First-principles data

| crystal | symmetry | system | theory | remark | result |
|---|---|---|---|---|---|
| C7H10Al3FNO12P3 | P-1 | missing H atom (V_H) | DFT-HSE06 | - | acceptor ionization energy (−/0) 4.29 eV; E_c − ε(−/0) 0.90 eV |
| SrSnTeO6 | P312 | missing O atom (V_O) | DD-RSH-CAM | further charges may be stable | ε(+/2+) − E_v 3.55 eV; E_c − ε(+/2+) 3.09 eV; ε(0/+) − E_v 3.91 eV; donor ionization energy (0/+) 2.73 eV |